## rhombohedral InCr2W2O3F9 [R32]
r²SCAN+U results
incompressibility: 73 GPa

## monoclinic Tl2Sc2UTe6 [C2/m]
hybrid DFT (HSE06) results
theoretical bandgap energy: 1.22 eV

## tetragonal Na2Li2Mn2P2S [I4mm]
DFT (r2SCAN) results
incompressibility: 45 GPa

## orthorhombic Al3B2As5 [Imm2]
DFT (r2SCAN) results
atomic volume: 18.9 Å³ per atom

## tetragonal Nb2Ir2GaSb [I-42d], calculated at 600 K
DFT (r2SCAN) results
κL along a in a single 100 nm grain: 6.0 W/m·K
intragrain lattice thermal conductivity along b for a grain size of 100 nm: 6.0 W/m·K
κL ∥ c (within one 100 nm grain): 5.4 W/m·K

## cubic V2CrMn [F-43m]
DFT (r2SCAN) results
density of electronic states at εF: 0.73 per eV per atom

## tetragonal MnFe2MgN [P4/mmm], ε_biax = -1% in the (001) plane
SOGGA results
net spin moment: 0.77 Bohr magnetons per atom

## tetragonal barium molybdate(VI) (BaMoO4) [I41/amd], conduction-band electrons
HSE06 + SOC results
Seebeck coefficient S at T = 600 K and doping concentration 1e+18 cm⁻³: -593 uV/K
Seebeck coefficient S at T = 600 K and doping concentration 1e+19 cm⁻³: -395 uV/K
Seebeck coefficient S at T = 600 K and doping concentration 1e+20 cm⁻³: -206 uV/K
Seebeck coefficient S at T = 600 K and doping concentration 1e+21 cm⁻³: -64 uV/K

## MgMnCu4Cd2 [P4/mmm]
DFT (r2SCAN) results
theoretical bandgap energy: 0.00 eV

## CuAlSnSe4 [I-4], Sn vacancy
r²SCAN+rVV10 with HSE06 band edges results
remark: further charges may be stable
(0/-2) charge transition level above the VBM: 1.29 eV
(0/-2) charge transition level below the CBM: 0.30 eV

## tetragonal Sr2MgPd3Sn4 [P-4m2]
DFT (r2SCAN) results
bare Drude plasma energy: 4.85 eV
minimum unscreened ħω_p over polarizations: 3.92 eV
ħω of the lowest plasmon: 11.99 eV
localized surface plasmon resonance quality factor −ε1/ε2 at 633 nm: 1.1
solar absorptivity of the opaque material: 36 %
T_vis of a 10 nm film: 50 %

## tetragonal SrRhAgAs [P4/nmm]
DFT (r2SCAN) results
energy width ΔE of the hyperbolic window: 0.00 eV
average imaginary part of the interband relative permittivity (800–2500 nm): 31

## glassy Ge13Si14Te61Se12
DFT (r2SCAN) results
remark: a learned potential made the glass
static relative permittivity εr: 17.090

## monoclinic CsErP2O7 [P21/c]
DFT (r2SCAN) results
RMS atomic displacement (Cs, a axis, 298 K): 0.142 Å
rms displacement u_rms of Cs along [010] at T = 298 K: 0.159 Å
rms thermal displacement of Cs atoms parallel to c at 298 K: 0.139 Å
RMS atomic displacement (Er, a axis, 298 K): 0.080 Å
rms displacement u_rms of Er along [010] at T = 298 K: 0.072 Å
rms thermal displacement of Er atoms parallel to c at 298 K: 0.081 Å

## monoclinic Ta3Mo(100) surface [P21/m], slab thickness = 10.6 Å
rev-vdW-DF2 results
WF: 4.25 eV

## tetragonal ScIrPdB2 [I-4m2]
hybrid DFT (HSE06) results
electronic density of states near the Fermi level (within about 0.2 eV): 0.236 states/eV per atom
polycrystalline shear modulus in the Voigt-Reuss-Hill approximation: 136.9 GPa
polycrystalline Young's modulus (Hill): 344.0 GPa
C11: 384.2 GPa
C12: 202.5 GPa
C13: 138.3 GPa

## tetragonal Ag2AuAsSe4 [I-4]
r²SCAN+rVV10 results
solar absorptivity of the opaque material: 66 %
T_vis of a 10 nm film: 49 %
energy width ΔE of the hyperbolic window: 0.00 eV
average imaginary part of the interband relative permittivity (800–2500 nm): 12

## rhombohedral Ru3S8 [R-3]
DFT (r2SCAN) results
principal component of the electric field gradient at the ruthenium site: 3.92 ×10²¹ V/m²
quadrupole asymmetry parameter for ruthenium: 0.38
magnitude of the Ru quadrupole coupling constant: 43.6 MHz
frequency of the uppermost Ru NQR line: 12.8 MHz

## 8H-SiC [P63mc], interstitial C
r²SCAN with HSE06 band edges results
unpaired electron count at charge +2: 0.00
unpaired electron count at charge +1: 1
unpaired electron count at charge -1: 1

## rhombohedral BaGa2As2O7 [R32], conduction-band electrons
r²SCAN + SOC results
peak relaxation-time-normalized power factor at room temperature: 14 ×10¹⁰ W/(m K² s)
peak relaxation-time-normalized power factor at 600 K: 23 ×10¹⁰ W/(m K² s)
peak relaxation-time-normalized power factor at 900 K: 25 ×10¹⁰ W/(m K² s)

## InAlS3 [P31c]
r²SCAN+rVV10 results
sliding energy barrier: 0.43 meV Å⁻²

## Ba2RhAuZn6 [Fm-3m]
DFT (r2SCAN) results
reflectance at a wavelength of 450 nm: 57 %
reflectance at a wavelength of 550 nm: 45 %
reflectance at a wavelength of 633 nm: 43 %
reflectance at a wavelength of 650 nm: 42 %

## trigonal CaMgIr2Ga2 [P-3m1]
DFT (r2SCAN) results
ε″ (interband, 0.5 eV): 31
ε″ (interband, 0.75 eV): 26
ε″ (interband, 1 eV): 25
ε″ (interband, 1.25 eV): 24
ε″ (interband, 1.5 eV): 29
ε″ (interband, 2 eV): 15

## RbK2NpF6 [P21/c]
DFT (r2SCAN) results
conduction-band effective mass: 0.58 m0

## rhombohedral LiAuBr2 [R-3m]
r²SCAN+rVV10 shifted to the HSE06 gap results
real part of the refractive index at 589 nm with the electric field perpendicular to c: 1.95
index of refraction along c at a wavelength of 589 nm: 2.29

## hexagonal YNi2Al3 [P6/mmm]
DFT (r2SCAN) results
electron–phonon coupling constant λ: 0.23
proportion of the total e-ph coupling strength λ carried by the three lowest-lying branches: 13 %
superconducting transition temperature: 0.00 K
anisotropic superconducting transition temperature: 0.00 K
electronic specific heat coefficient γ including electron-phonon enhancement: 6.8 mJ/(K² mol of formula units)
spin-summed density of states at the Fermi energy: 0.39 per eV per atom

## rhombohedral Al2VO(BO3)2 [R32]
hybrid DFT (HSE06) results
max abs(m) in V atomic spheres: 2.33 Bohr magnetons

## monoclinic La2ZnPtO6 [C2/m]
DFT (PBEsol) results
shortest interatomic distance involving Pt: 2.011 Å

## orthorhombic Ca3MgAu2 [Immm]
DFT (r2SCAN) results
density of electronic states at εF: 0.56 per eV per atom

## Cr12P7 [P-6]
DFT (r2SCAN) results
remark: metallic, and in good metals electrons carry most of the heat
Pugh's ratio B/G: 1.06
longitudinal sound velocity: 6.28 km s⁻¹
transverse acoustic velocity: 4.06 km s⁻¹
average sound velocity: 4.45 km s⁻¹
Debye temperature: 568 K
minimum lattice thermal conductivity: 1.5 W/m·K

## P63/mmc La(0001)/C2/c GdNbO4(22-1) stack
r²SCAN+rVV10 with HSE06 band edges results
remark: this method failed a lab check: a barrier's change between two metals on one substrate; 4f levels left out
Schottky barrier to the conduction band: 0.73 eV
Schottky barrier to the valence band: 4.46 eV

## Ga2AlPAs2 [I-4m2], +1.6% biaxial strain in the (001) plane, other dimensions held
BEEF-vdW results
theoretical direct band gap: 0.788 eV